{"formula": "Cu3PSe2S2", "sg": "#42", "xc": "DFT (r2SCAN)", "mass density [g/cm³]": 4.92, "E_hull (compound itself excluded from the hull) [meV atom⁻¹]": 17, "E_coh per atom [eV atom⁻¹]": 3.53}